rhombohedral YC3O6H3 [R3m] | PET-OMat-S (machine-learned potential) | cell volume (hexagonal axes, 39 atoms): 381.7 Å³ | volume per atom: 9.788 Å³
monoclinic Ca4Au2SbP [P2/m] | PET-OMat-S (machine-learned potential) | cell volume: 199.0 Å³ | number of formula units Z: 1
tetragonal BeSiS3 [I-42d] | r2SCAN+rVV10 | cell volume (Z = 8): 715.6 Å³
cubic NbCoPtAl [F-43m] | PBEsol | cell volume: 231.2 Å³ | number of atoms in the cell: 16
monoclinic Zr3CN2 [Cm] | BLYP | cell volume: 159.7 Å³ | number of formula units Z: 2
trigonal CuAu2TiSe4 [P-3] | r2SCAN+rVV10 | cell volume (24 atoms): 602.2 Å³ | volume per atom: 25.09 Å³
Ca10ZnCdO12 [C2/m] | PBE | cell volume: 661.2 Å³ | number of formula units Z: 2
orthorhombic Mo2CoPt5 [Amm2] | EAM (force field) | cell volume: 239.0 Å³ | number of formula units Z: 2
MgSiO3 [C2/m] | MACE-MPA-0 (machine-learned potential) | cell volume (20 atoms): 208.4 Å³ | volume per atom: 10.42 Å³
monoclinic Tl3TbBi2S6 [C2/m] | r2SCAN+rVV10 | cell volume: 636.0 Å³ | number of atoms in the cell: 24
B35 FeGe | PET-OMATPES (a learned potential that was trained on r2SCAN), at its own relaxed structure and not DFT's | cell volume (Z = 3): 88.68 Å³
tetragonal Mg3Pd12Ag [P4/mmm] | r2SCAN | cell volume: 243.8 Å³ | number of formula units Z: 1
rhombohedral K3B6O10Cl [R3m] | PBE0 | cell volume (hexagonal axes): 787.8 Å³ | number of atoms in the cell: 60
monoclinic Ge2H2Cl4 [P2_1/c] | r2SCAN+D3(BJ) | cell volume (16 atoms): 375.3 Å³
rhombohedral InAlO3 [R-3c] | PBE | cell volume (hexagonal axes): 309.8 Å³ | number of formula units Z: 6
antifluorite Mg2Pb | rev-vdW-DF2 | cell volume (12 atoms): 325.4 Å³
orthorhombic Cd3SbI3 [Amm2] | r2SCAN+rVV10 | cell volume: 562.4 Å³ | number of formula units Z: 2
rhombohedral NaLiTa2S6 [R3] | PBE | cell volume (hexagonal axes): 619.0 Å³ | number of atoms in the cell: 30 | volume per atom: 20.63 Å³
GeSi39C40 [P3m1] | r2SCAN | cell volume: 832.0 Å³ | number of atoms in the cell: 80 | volume per atom: 10.40 Å³
rhombohedral BiAl2AsO6 [R3] | r2SCAN | cell volume (hexagonal axes, Z = 3): 406.8 Å³
LaPtSb [F-43m] | PET-OMat-S (machine-learned potential) | cell volume: 323.1 Å³ | number of atoms in the cell: 12 | volume per atom: 26.92 Å³
tetragonal RbBa2Bi2O7 [I4/mmm] | r2SCAN | cell volume (Z = 2): 410.2 Å³
Cd2ZnS3 [Pmn21] | r2SCAN+D4 | cell volume (12 atoms): 276.1 Å³ | volume per atom: 23.01 Å³
rutile-type PdF2 | SevenNet-l3i5 (machine-learned potential) | cell volume (6 atoms): 85.19 Å³